DFT results

Task: estimate the r²SCAN result for an Ag1 Mo6 S8(10$\bar{1}$1) slab (space group R$\bar{3}$) (top layer Ag, then S and, on the other side, top layer S, then MoS).
Answer: average surface formation energy 0.52 J/m² and mean tensile surface stress τ (in-plane average) -1.3 N/m

Task: estimate the r²SCAN result for a Ca1 Ir1 Si3(1 0 1) slab (space group I4mm) (top layer a half layer of Ca, then Si).
Answer: average surface formation energy 1.25 J/m² and mean tensile surface stress τ (in-plane average) 1.4 N/m

Q: What does r²SCAN give for a B1 La1 Ni4(0001) slab (space group P6/mmm) (top layer LaNi$_2$, then 3 Ni and, on the other side, top layer 3 Ni, then LaB$_2$)?
A: The average surface formation energy is 1.67 J/m² and the mean tensile surface stress τ (in-plane average) is 1.2 N/m.

Task: estimate the r²SCAN result for an Ag2 In3 La3 Pd1(0001) slab (space group P$\bar{6}$2m) (top layer La$_3$Pd, then Ag$_2$In$_3$ and, on the other side, top layer Ag$_2$In$_3$, then La$_3$Pd).
Answer: average surface formation energy 1.14 J/m² and mean tensile surface stress τ (in-plane average) 0.8 N/m

Q: What does r²SCAN+rVV10 give for an In1 Te5(1 0 $\bar{1}$) slab (space group Cm) (top layer a half layer of Te, then Te and 2 Te and, on the other side, top layer a half layer of Te, then InTe)?
A: The average surface formation energy is 0.36 J/m² and the mean tensile surface stress τ (in-plane average) is -0.2 N/m.

Q: What does r²SCAN give for a Hf1 O1 Ti2(0 1 0) slab (space group Cmmm) (top layer Ti, then Ti and, on the other side, top layer HfO, then Ti)?
A: The average surface formation energy is 2.54 J/m² and the mean tensile surface stress τ (in-plane average) is 1.5 N/m.

Task: estimate the r²SCAN result for the (310) surface of Ba3Bi4O12 (space group Im-3m) (ending in half a plane of O over O and, on the other side, ending in half a plane of O over 2 O and Ba2Bi2O2).
Answer: average surface formation energy 0.83 J/m² and mean tensile surface stress τ (in-plane average) 0.8 N/m

Task: estimate the r²SCAN result for an O4 Pb1 Pt2(1 0 0) slab (space group P$\bar{1}$) (top layer O, then O and 3 Pt and, on the other side, top layer O, then PbO).
Answer: average surface formation energy 1.16 J/m² and mean tensile surface stress τ (in-plane average) 1.0 N/m